Calculated properties

PBEsol gives ordered K$_{0.5}$Rb$_{0.5}$UO$_3$ in Fm$\bar{3}$m, no. 225 a cell volume of 635.2 Å³ and a number of atoms in the cell of 40. PBEsol predicts that HfAuIn in F-43m has a cell volume of 259.9 Å³ and a number of atoms in the cell of 12. r2SCAN gives CO$_2$ in Ibam, no. 72 a cell volume of 280.2 Å³, a number of formula units Z of 12 and a volume per atom of 7.784 Å³. MACE-MPA-0 (machine-learned potential) gives Sc$_3$BiO$_4$Se$_2$ in Amm2, no. 38 a cell volume (Z = 2) of 322.8 Å³.